First-principles data

According to r2SCAN with HSE06 band edges, a sodium substitutional on strontium in NaCl-type strontium oxide (remark: further charges may be stable) has a zero-phonon line (ZPL) for electron capture at q = 0 of 3.97 eV, an E$_{rel}$ (e⁻ capture at q = 0) of 0.82 eV, an average phonon energy ⟨ħω⟩ for electron trapping at a defect of charge 0 of 38 meV, a Huang–Rhys factor (lower bound) for electron capture in the 0 charge state of 21.5, a configuration-coordinate crossing-point barrier for electron capture by the 0 charge state of 3.01 eV and an emission peak energy for radiative electron capture in charge state 0 of 3.15 eV.
According to r2SCAN+rVV10 with HSE06 band edges, a nitrogen vacancy in triclinic C$_{20}$H$_{10}$BF$_{2}$N$_{3}$S$_{4}$ [P$\bar{1}$, triclinic] (Wyckoff site 2i, x = 0.26, y = 0.86, z = 0.28) has a zero-phonon line (ZPL) for electron capture at q = 0 of 1.30 eV, an E$_{rel}$ (e⁻ capture at q = 0) of 0.20 eV, an average phonon energy ⟨ħω⟩ for electron trapping at a defect of charge 0 of 126 meV, a configuration-coordinate crossing-point barrier for electron capture by the 0 charge state of 1.51 eV, an emission peak energy for radiative electron capture in charge state 0 of 1.10 eV and an emission bandwidth at 300 K for electron capture by a center of charge 0 of 0.38 eV.
According to r2SCAN with HSE06 band edges, a niobium substitutional on titanium in double perovskite lanthanum zinc titanate (remark: further charges may be stable) has a ZPL for capture of a valence-band hole (initial charge state 0) of 3.86 eV, a reorganization energy for hole capture by the q = 0 defect of 0.91 eV, a mean phonon energy ħω for hole capture at q = 0 of 71 meV, a lower bound on the HR factor for hole capture at charge 0 of 12.9 and a photoluminescence peak energy for radiative recombination of a valence-band hole with the defect in charge state 0 of 2.95 eV.
At the r2SCAN with HSE06 band edges level, an oxygen vacancy in monoclinic LaO$_{6}$Y$_{3}$ [C2, monoclinic] (4c (0.11, 0.4, 0.7)) (remark: further charges may be stable) shows a ZPL for capture of a valence-band hole (initial charge state +1) of 2.98 eV, a reorganization energy for hole capture by the q = +1 defect of 0.93 eV, a mean phonon energy ħω for hole capture at q = +1 of 49 meV, a lower bound on the HR factor for hole capture at charge +1 of 19.1, a classical NMP hole-capture barrier (initial charge state +1) of 1.12 eV and a photoluminescence peak energy for radiative recombination of a valence-band hole with the defect in charge state +1 of 2.04 eV.